formula	space group	case	functional	remark	result	expt.
Fe3Pt4Ni2(100)	C2/m, monoclinic	11.8 Å thick film	AM05	-	computed band gap E_g 0.00 eV	-
Fr3Hg2Cl7	I4/mmm, tetragonal	-	r2SCAN+rVV10 shifted to the HSE06 gap	-	computed absorption onset relative to the band gap 1.26 eV; photon energy at which the direct absorption coefficient reaches 10 μm⁻¹ 4.34 eV; direct optical absorption coefficient α at λ = 589 nm 0.00 per μm; ideal PCE at 0.5 μm absorber thickness (direct transitions only) 3.3 %	-
KSnFI2	P2_1/m, monoclinic	-	HSE06+D3	-	computed band gap E_g 3.35 eV	-
C16H10CdCl2N10S2	P-1, triclinic	-	r2SCAN+rVV10	-	ΔE(VB1–VB2) 0.16 eV	-
Bi2MnGaO6	P1	-	r2SCAN+U shifted to the HSE06 gap	-	computed absorption onset relative to the band gap 0.24 eV; photon energy at which the direct absorption coefficient reaches 10 μm⁻¹ 4.35 eV; direct optical absorption coefficient α at λ = 589 nm 0.00 per μm; ideal PCE at 0.5 μm absorber thickness (direct transitions only) 7.2 %	-
Ca3BCNCl2	Pnma, orthorhombic	-	r²SCAN	-	K_0 59 GPa	-
Sr2(NO3)(OH)3	P-62m, hexagonal	Y-on-Sr substitution, μ_i fixed by the host's decomposition phases	r2SCAN with HSE06 band edges	further charges may be stable	formation energy E_f of the defect with charge +1 for a Fermi level at the top of the valence band -1.47 eV	-
SnB2O3F2	P31m, trigonal	antisite F on the O sublattice	DD-RSH-CAM	further charges may be stable	(+/-) CTL above the VBM 5.39 eV; (+/-) CTL below the CBM 1.78 eV	-
NbW2Al	Immm, orthorhombic	-	GGA-PBEsol	-	K_0 225 GPa	-
cubic SrVO3	Pm-3m, cubic	double counting: following, bands: r2scan, kelvin: 600	r2SCAN+DMFT at 600 K, paramagnetic	-	DMFT gap in the paramagnetic phase 0.0 eV	-
Cu3SiSe4	I-42m, tetragonal	-	r2SCAN with the coupling to phonons	-	Sommerfeld coefficient γ (r2SCAN, SOC-corrected where applicable) 16.70 mJ/(mol K²)	-
C6H6Cl2CuN4	P-1, triclinic	-	r2SCAN+rVV10	-	Cu 3d PDOS per atom integrated over occupied states 9.3; band center ε_3d − E_VBM of occupied Cu states -2.14 eV; C 2p PDOS per atom integrated over occupied states 2.8; band center ε_2p − E_VBM of occupied C states -5.37 eV; N 2p PDOS per atom integrated over occupied states 3.1; band center ε_2p − E_VBM of occupied N states -5.69 eV	-
Sr3Fe2O5Br2 homobilayer	-	-	r2SCAN+rVV10	-	work of adhesion 0.320 J/m2; shear stiffness 31.8 GPa/nm; gap between the layers' outermost nuclei 2.57 Å	-
Au5In4	C2/m	-	r²SCAN	-	reflectivity for light of wavelength 450 nm 70 %; reflectivity for light of wavelength 550 nm 74 %; reflectivity for light of wavelength 633 nm 76 %; reflectivity for light of wavelength 650 nm 76 %	-
MgCN2	R-3m, rhombohedral	+2% (0001) biaxial strain	MACE-MPA-0 (machine-learned potential)	-	volume 11.9 Å³ per atom	-
Pd6CuAuIn2	P-1, triclinic	periodic 2/2 multilayer	MACE-MPA-0 (machine-learned potential)	-	Hill-averaged shear modulus G_H 40.28 GPa; Young's modulus E in the Hill approximation 109.6 GPa; Poisson's ratio (Voigt–Reuss–Hill average) 0.361; aggregate compressional wave velocity V_P 4.008 km s⁻¹; transverse wave speed c_T in a polycrystalline solid 1.870 km s⁻¹; Debye temperature (elastic) 247.4 K	-
Fe2Cr(PO4)3	R-3c, rhombohedral	-	r2SCAN+U	-	zz component of the Fe electric-field-gradient tensor in its principal axis system 2.37 ×10²¹ V/m²; quadrupole asymmetry parameter for iron 0.00; zz component of the Cr electric-field-gradient tensor in its principal axis system -1.00 ×10²¹ V/m²; quadrupole asymmetry parameter for chromium 0.00; size of the Cr NMR quadrupolar coupling C_Q 3.63 MHz; highest zero-field quadrupole resonance frequency of the Cr nuclei 1.82 MHz	-
Rb2MgBr4	I4/mmm, tetragonal	-	r2SCAN+rVV10	-	calculated density 3.66 g cm⁻³; formation energy ΔE_cp relative to the most competing phases 8 meV/atom; cohesion energy 3.23 eV per atom	-
C15b ZrNi5	-	-	r²SCAN	-	highest lattice vibrational frequency 398 1/cm; average phonon frequency 191 1/cm; first-moment Debye temperature 367 K; widest phononic band gap 24 1/cm; vibrational energy at 0 K 35.6 meV/atom; specific heat capacity at constant volume c_V (T = 298 K) 0.359 J/(g K)	Debye temperature = 485 K (AuBe5 type)
amorphous Sn0.47Ga0.45Zn0.08O1.695	-	-	r2SCAN+rVV10	a learned potential made the glass	harmonic phonon specific heat at 100 K 0.174 J/(g K); harmonic phonon specific heat at 150 K 0.262 J/(g K); harmonic phonon specific heat at 200 K 0.331 J/(g K); harmonic phonon specific heat at 250 K 0.383 J/(g K); harmonic phonon specific heat at 300 K 0.422 J/(g K); harmonic phonon specific heat at 400 K 0.471 J/(g K)	-
silver(001) bonded to Ti-terminated aluminium diboride-type titanium diboride (0001)	-	-	r2SCAN+rVV10	-	interfacial work of separation 3.16 J/m2; interfacial work of adhesion (bounded above by 2γ of the metal) 2.59 J/m2; Young contact angle θ_Y 0 degrees; interface distance d_int 2.28 Å	-
NbTaMo4	P3m1	-	GGA-PBEsol	without LO-TO splitting	highest optical phonon frequency at Γ 253 1/cm	-
CdSeO4·H2O	P21/c	-	r²SCAN	-	highest lattice vibrational frequency 3358 1/cm; highest longitudinal-optic mode frequency at the Brillouin zone centre 3358 1/cm; average phonon frequency 670 1/cm; first-moment Debye temperature 1285 K; widest phononic band gap 1591 1/cm; vibrational energy at 0 K 124.6 meV/atom	-
Rb6AgI5	C2/m, monoclinic	-	r2SCAN+rVV10	-	computed smallest valence-to-conduction band separation at the same k-point 2.99 eV; computed band gap with SOC 2.96 eV	-
SrAg2SnSe4	I222, orthorhombic	-	r2SCAN + spin-orbit coupling	The undoped crystal's own electrons and holes change the coefficient by 10 μV/K or more up to 10¹⁸ per cm³ at 300 K, up to 10¹⁹ at 600 K and up to 10¹⁹ at 900 K, and the second set's often at heavier doping and lower temperature too. Those values hang on the gap, and on giving electrons and holes the same relaxation time. r2SCAN usually makes a gap too narrow. HSE06 gives these bands a gap of 0.62 eV	undoped conductivity σ along lattice vector a divided by scattering time τ at 300 K 0.026 ×10¹⁸ per Ω m s; undoped conductivity σ along lattice vector a divided by scattering time τ at 600 K 0.47 ×10¹⁸ per Ω m s; undoped conductivity σ along lattice vector a divided by scattering time τ at 900 K 1.6 ×10¹⁸ per Ω m s; ratio of b-axis electrical conductivity to relaxation time at 300 K without doping 0.021 ×10¹⁸ per Ω m s; ratio of b-axis electrical conductivity to relaxation time at 600 K without doping 0.37 ×10¹⁸ per Ω m s; ratio of b-axis electrical conductivity to relaxation time at 900 K without doping 1.3 ×10¹⁸ per Ω m s	-
TlGa2UBr8	P2/m	-	r2SCAN+rVV10	-	volume 36.0 Å³ per atom	-
Ti2Au3	P4/nmm, tetragonal	-	HSE	doubtful: it includes the strain energy of another functional's geometry	ΔH_f -0.44 eV per atom	-
crystalline IrMo/amorphous alumina interface, with 4.5 interfacial O atoms per nm²	-	-	r²SCAN	a learned potential made the glass; this method failed its lab check	effective work function of the metal on the dielectric 5.359 eV	-
Sr3Y2BiCu3FeO12	Amm2	-	r2SCAN+U	-	m_e* along a 0.71 mₑ; conduction-band effective mass along b 0.71 mₑ	-
Ba2BN2F	Pnma	Ba vacancy, site 4c at 0.18 0.25 0.51	r2SCAN with HSE06 band edges	-	(-/2-) CTL above the VBM 1.13 eV; (-/2-) CTL below the CBM 2.56 eV	-
Ca2Ag5Zn2Al	P4/mbm, tetragonal	-	r²SCAN	-	ρλ along the worst axis 21.6 ×10⁻¹⁶ Ω m²	-
TmMoO4F	C2/m, monoclinic	vacant F site	r2SCAN with HSE06 band edges	further charges may be stable	number of unpaired electrons in the +1 charge state 0.00; number of unpaired electrons in the 0 charge state 1	-